Formula  Space group  Theory  Remark  Result
CuScO2  P-6m2  DFT (PBEsol)  -  cell volume 47.91 Å³; number of formula units Z 1; volume per atom 11.98 Å³
Mn2Li3Au3  Pmmm  r2SCAN meta-GGA  not the ground state  cell volume (8 atoms) 127.6 Å³